First-principles data

Within LDA, hexagonal ZrNiSb (P63mc) is found to have a cell volume (Z = 2) of 104.2 Å³ and a volume per atom of 17.37 Å³.

monoclinic Sr2UCu2S5 (C2/m) was studied in PBEsol, where its cell volume equals 412.9 Å³ and its number of formula units Z equals 2.

Within r2SCAN, rhombohedral CsTcF6 (R-3m) (remark: doubtful: two programs disagree under PBEsol) is found to have a cell volume (hexagonal axes) of 430.2 Å³ and a number of formula units Z of 3.

CuPt-ordered GaAlAs2 was studied in LDA, where its cell volume (hexagonal axes) equals 273.0 Å³, its number of atoms in the cell equals 12 and its volume per atom equals 22.75 Å³.

Within r2SCAN, ZnPt2RhO6 (Cmmm) is found to have a cell volume (20 atoms) of 222.2 Å³.

K3NaCu4Se4 (P4mm) was studied in optB86b-vdW, where its cell volume equals 262.1 Å³, its number of atoms in the cell equals 12 and its volume per atom equals 21.84 Å³.

Within r2SCAN, NbWRu2Ni4Si10 (C2) is found to have a cell volume (Z = 2) of 514.8 Å³.

hexagonal MnFe2Co (P-6m2) was studied in MEAM (force field), where its cell volume equals 46.90 Å³, its number of formula units Z equals 1 and its volume per atom equals 11.73 Å³.